First-principles data

At the r²SCAN, harmonic, at constant volume level, Pd6Ag5Zn in P4/mmm shows a harmonic heat capacity at 298 K by r2SCAN of 288 J/(mol K).
According to r²SCAN, harmonic, at constant volume, NaAgAl2F8 in Amm2 has a harmonic heat capacity at 298 K by r2SCAN of 241 J/(mol K).
At the r²SCAN+D4, harmonic, at constant volume level, orthorhombic SiTe in Cmc2$_{1}$ shows a harmonic heat capacity at 298 K by r2SCAN of 44.4 J/(mol K).
According to r²SCAN+rVV10, harmonic, at constant volume, monoclinic Ac$_{3}$Zn$_{2}$Si$_{4}$ in C2/m has a harmonic heat capacity at 298 K by r2SCAN of 207.9 J/(mol K).
At the r²SCAN, harmonic, at constant volume level, hexagonal MnFeGa in P6$_{3}$/mmc shows a harmonic heat capacity at 298 K by r2SCAN of 69.6 J/(mol K).
According to r²SCAN, harmonic, at constant volume, trigonal CoNiGaSnGe in P3m1 has a harmonic heat capacity at 298 K by r2SCAN of 118.5 J/(mol K).
At the r²SCAN, harmonic, at constant volume level, Ba3AlN3 in P63/m shows a harmonic heat capacity at 298 K by r2SCAN of 148.4 J/(mol K).
At the r²SCAN+rVV10, harmonic, at constant volume level, tetragonal CuGa$_{2}$AsTe$_{2}$ in I-4m2 shows a harmonic heat capacity at 298 K by r2SCAN of 142.2 J/(mol K).
According to r²SCAN, harmonic, at constant volume, monoclinic CoNi$_{4}$Be$_{8}$ in P2/m has a harmonic heat capacity at 298 K by r2SCAN of 242 J/(mol K).
According to r²SCAN, harmonic, at constant volume, LaPd3Se4 in Pm-3n has a harmonic heat capacity at 298 K by r2SCAN of 191.2 J/(mol K).
According to r²SCAN, harmonic, at constant volume, tetragonal Hf$_{2}$NbAl in P4/mmm has a harmonic heat capacity at 298 K by r2SCAN of 94.4 J/(mol K).
At the r²SCAN, harmonic, at constant volume level, CuPdVO6 in P-421m shows a harmonic heat capacity at 298 K by r2SCAN of 166.5 J/(mol K).
According to r²SCAN, harmonic, at constant volume, SnAs2O7 in C2 has a harmonic heat capacity at 298 K by r2SCAN of 177 J/(mol K).
At the r²SCAN, harmonic, at constant volume level, orthorhombic TaNbNi$_{6}$ in Pmm2 shows a harmonic heat capacity at 298 K by r2SCAN of 184.8 J/(mol K).
According to r²SCAN, harmonic, at constant volume, rhombohedral MgSnF$_{6}$ in R-3 (element: Sn) has a harmonic heat capacity at 298 K by r2SCAN of 162.4 J/(mol K).
At the r²SCAN, harmonic, at constant volume level, monoclinic Ba$_{3}$TeO$_{6}$ in P2$_{1}$/c shows a harmonic heat capacity at 298 K by r2SCAN of 205 J/(mol K).
According to r²SCAN, harmonic, at constant volume, rhombohedral Sc$_{2}$Pt$_{6}$B in R-3m has a harmonic heat capacity at 298 K by r2SCAN of 206.1 J/(mol K).
According to r²SCAN, harmonic, at constant volume, tetragonal Nd$_{4}$ZnSe$_{3}$ in I4/mmm (element: Zn) has a harmonic heat capacity at 298 K by r2SCAN of 192.8 J/(mol K).
At the r²SCAN, harmonic, at constant volume level, trigonal Ca$_{7}$Cu$_{16}$MnS$_{16}$ in P-3m1 (element: Mn) shows a harmonic heat capacity at 298 K by r2SCAN of 932 J/(mol K).
According to r²SCAN, harmonic, at constant volume, NdPaO4 in I41/amd has a harmonic heat capacity at 298 K by r2SCAN of 120.6 J/(mol K).
According to r²SCAN, harmonic, at constant volume, monoclinic Pr$_{2}$MgNiO$_{6}$ in P2$_{1}$/c (element: Ni) has a harmonic heat capacity at 298 K by r2SCAN of 191 J/(mol K).